DFT results

When SrCo2P2N (space group I4/mmm, #139) is calculated with r2SCAN, the unit-cell volume (Z = 2) is 160.4 Å³. We ran PBEsol on KMgZn3Bi3 (space group R3m, #160) and found that its volume of the unit cell (hexagonal axes, 24 atoms) is 689.7 Å³.